First-principles data

Q: What does AMSET (on r²SCAN's bands) give for Lu4In2O9 in P-3c1 (wavelength: 213, thickness: 1200, diameter: 40, bias: 3, gap: HSE06, bands: semilocal)?
A: The electron mobility in the photodiode is 164.4 cm2/V·s and the photodiode hole mobility μh is 4.3 cm2/V·s.

Q: What does AMSET (on HSE06's bands) give for In5As3P2 in Imm2?
A: The electron mobility in the photodiode is 5567.1 cm2/V·s and the photodiode hole mobility μh is 207.7 cm2/V·s.

Q: What does AMSET (on r²SCAN's bands) give for defect chalcopyrite CdIn2Te4 in I-4?
A: The electron mobility in the photodiode is 426.8 cm2/V·s and the photodiode hole mobility μh is 71.2 cm2/V·s.